Computed values

At the r2SCAN+rVV10 shifted to the HSE06 gap level, rhombohedral RhTe6I3 (R-3c) shows a refractive index extrapolated to infinite wavelength of 3.73, an optical permittivity ε_opt of 13.9, a refractive index at a wavelength of 589 nm of 4.46, a birefringence Δn at long wavelengths of 0.426, an optical anisotropy Δn (589 nm) of 0.409 and a threshold energy for direct absorption of 1 per micrometer of 1.43 eV. According to r2SCAN with HSE06 band edges, Zn on Mg's site in MgZn2(AsO4)2 (P21/c) (in the growth that favours it most) has a formation energy ΔEf with the Fermi level at the center of the bandgap of 0.17 eV.